Simulation summary

Mn2Fe2PdPt in P2/m, on the lattice of Mn2Fe2PdNi by DFT (PBEsol) (remark: doubtful; without LO-TO splitting) -> highest-frequency Γ mode without LO–TO splitting 359 1/cm
Ti$_2$NiAl$_3$ in P3m1, #156, on the lattice of Ti2AgAl3 by DFT (PBEsol) -> theoretical bandgap energy 0.00 eV
Hf2PTe in P63/mmc by r2SCAN meta-GGA -> average Hf Bader charge 1.60 e, average P Bader charge -2.02 e, average Te Bader charge -1.18 e
LiAgSrCl$_4$ in Imma, #74 by r²SCAN+rVV10 -> energy above the convex hull 86 meV per atom, crystal binding energy relative to isolated atoms 3.68 eV/atom, density ρ 3.28 g cm⁻³